{"compound": "YZn5", "space_group": "P6/mmm", "method": "GGA-PBEsol", "lowest Γ-point phonon frequency excluding acoustic modes (imaginary reported as negative) [cm⁻¹]": 61.86, "direction-averaged CLTE at room temperature [×10⁻⁶ K⁻¹]": 17.05, "linear thermal expansion coefficient perpendicular to the c axis at room temperature [×10⁻⁶ K⁻¹]": 16.45, "linear expansion coefficient α∥c at room temperature [×10⁻⁶ K⁻¹]": 18.24, "thermodynamic Grüneisen parameter γth at room temperature": 1.936, "molar heat capacity at constant pressure and 300 K [J/(mol K)]": 148.98}
{"compound": "Na2ZnTiSe4", "space_group": "I-42m", "system": "element: Na", "method": "a learned potential, harmonic, at constant volume, on a structure that the potential relaxed and DFT didn't", "harmonic phonon heat capacity at 298 K calculated with a machine-learned potential [J/(mol K)]": 189.6}
{"compound": "NaLaSe2", "space_group": "R-3m", "system": "element: Na", "method": "r2SCAN, harmonic", "band-edge frequency ratio f_upper/f_lower of the first phononic bandgap calculated with r2SCAN (1 if no gap exists)": 1, "vibrational zero-point energy at the r²SCAN level [meV per atom]": 22.2, "DFT (r2SCAN) vibrational entropy at T = 298 K [J/(mol K)]": 162.8, "average vibrational frequency of Na (r2SCAN) [cm⁻¹]": 127, "mean force constant of Na (r2SCAN) [N/m]": 23, "r2SCAN rms vibrational amplitude of Na per Cartesian direction at 0 K [Å]": 0.078}
{"compound": "K4In13Bi10", "space_group": "I-43m", "system": "element: K", "method": "PBEsol, harmonic, at constant volume", "isochoric heat capacity at T = 298 K from harmonic lattice dynamics (DFT-PBEsol) [J/(mol K)]": 662}
{"compound": "LiAl2SbO6", "space_group": "R3", "method": "PBEsol, harmonic", "ratio of upper to lower edge frequency of the lowest phonon band gap (PBEsol, 1 if no gap)": 1, "zero-point vibrational energy calculated with PBEsol [meV per atom]": 81.4, "S_vib (298 K, PBEsol) [J/(mol K)]": 133, "isochoric heat capacity at T = 298 K from harmonic lattice dynamics (DFT-PBEsol) [J/(mol K)]": 172}
{"compound": "AlGe3Si6", "space_group": "Imm2", "method": "PBEsol, quasi-harmonic to first order, at constant pressure", "isobaric heat capacity Cp at room temperature (PBEsol) [J/(mol K)]": 214}
{"compound": "Cs2PdI2Br4", "space_group": "I4/mmm", "system": "element: Cs", "method": "harmonic phonons (PBEsol, with r2SCAN's Born charges)", "ratio of upper to lower edge frequency of the lowest phonon band gap (PBEsol, 1 if no gap)": 1.21, "zero-point vibrational energy calculated with PBEsol [meV per atom]": 15.9, "S_vib (298 K, PBEsol) [J/(mol K)]": 479.7, "isochoric heat capacity at T = 298 K from harmonic lattice dynamics (DFT-PBEsol) [J/(mol K)]": 219.6, "Cs-projected mean phonon frequency from PBEsol [cm⁻¹]": 44, "DFT-PBEsol per-axis ⟨u²⟩^(1/2) of Cs at T = 298 K [Å]": 0.208}
{"compound": "neodymium zirconate (Nd2Zr2O7)", "space_group": "Fd-3m", "system": "element: Nd", "method": "r2SCAN, harmonic", "band-edge frequency ratio f_upper/f_lower of the first phononic bandgap calculated with r2SCAN (1 if no gap exists)": 1.02, "vibrational zero-point energy at the r²SCAN level [meV per atom]": 59.2, "DFT (r2SCAN) vibrational entropy at T = 298 K [J/(mol K)]": 245, "average vibrational frequency of Nd (r2SCAN) [cm⁻¹]": 119, "mean force constant of Nd (r2SCAN) [N/m]": 179, "r2SCAN rms vibrational amplitude of Nd per Cartesian direction at 0 K [Å]": 0.0363}
{"compound": "PdBr2", "space_group": "Pnnm", "measured": "PdBr2 (P21/c): standard entropy = 125 J/(mol K) (298 K, transpiration)", "method": "r2SCAN+rVV10, harmonic", "band-edge frequency ratio f_upper/f_lower of the first phononic bandgap calculated with r2SCAN (1 if no gap exists)": 1.18, "vibrational zero-point energy at the r²SCAN level [meV per atom]": 25.2, "DFT (r2SCAN) vibrational entropy at T = 298 K [J/(mol K)]": 123.9}
{"compound": "B1 manganese monoxide (MnO)", "measured": "heat capacity = 45.44 J/(mol K) (manganosite, 298 K)", "method": "a learned potential, quasi-harmonic to first order, at constant pressure, on a structure that the potential relaxed and DFT didn't", "molar heat capacity Cp at room temperature using a machine-learning force field [J/(mol K)]": 43.2}
{"compound": "CdPb3F8", "space_group": "Pm-3m", "method": "GGA-PBEsol", "orientationally averaged electronic relative permittivity εr,∞": 3.347, "direction-averaged CLTE at room temperature [×10⁻⁶ K⁻¹]": 24.13, "thermodynamic Grüneisen parameter γth at room temperature": 2.514, "molar heat capacity at constant pressure and 300 K [J/(mol K)]": 295.4, "third-law entropy at 298.15 K [J/(mol K)]": 415.2, "static refractive index n(0) averaged over directions": 1.829}
{"compound": "TmHg2Zn", "space_group": "Fm-3m", "method": "a learned potential, quasi-harmonic to first order, at constant pressure, on a structure that the potential relaxed and DFT didn't", "molar heat capacity Cp at room temperature using a machine-learning force field [J/(mol K)]": 103.6}
{"compound": "ordered Mg0.625Hg0.375", "space_group": "P63/mcm", "measured": "melting point = 562 °C, or 835 K", "method": "PET-MAD corrected by r2SCAN, by thermodynamic integration", "enthalpy of fusion from a DFT-corrected potential [kJ/mol]": 9.4, "ΔV/V on melting (DFT-corrected MLIP) [%]": 4.0, "Tm [K]": 788}
{"compound": "B2O3", "space_group": "Cc", "measured": "B2O3 (phase not stated): heat capacity = 62.59 J/(mol K) (298 K)", "method": "r2SCAN+rVV10, harmonic, at constant volume", "constant-volume heat capacity at 298 K (r2SCAN, harmonic approximation) [J/(mol K)]": 61.5}
{"compound": "TaOsSb", "space_group": "F-43m", "method": "r2SCAN, quasi-harmonic to first order, at constant pressure", "heat capacity at constant pressure at room temperature (r2SCAN) [J/(mol K)]": 71.7}
{"compound": "CaAl2Si2-type BaCd2As2", "method": "GGA-PBEsol", "third-law entropy at 298.15 K [J/(mol K)]": 214.25}